At the r2SCAN level, K₄U₃TiN₈ in C2, no. 5 shows a volume of 16 Å³ per atom.

According to LDA, V2Pd3 in I4/mmm has a volume of 13 Å³ per atom.

According to PBEsol, Al2PAs in R-3m (+2.4% biaxial strain in the (0001) plane) has a volume of 17 Å³ per atom.

According to r2SCAN, Y2Pd3Ga5 in Ibam has a volume of 18 Å³ per atom.

According to r2SCAN, MgRh₂IrB in P4/mmm, no. 123 has a volume of 14 Å³ per atom.

At the PET-OMat-S+D3(BJ) (machine-learned potential) level, BeZn₃S₄ in P4̄3m, no. 215 shows a volume of 18 Å³ per atom.

According to PBEsol, In3GaP2As2 in P3m1 has a volume of 25 Å³ per atom.

According to r2SCAN+rVV10, a random alloy of Sn0.857Mo0.143S2 in P-3m1 has a volume of 23 Å³ per atom.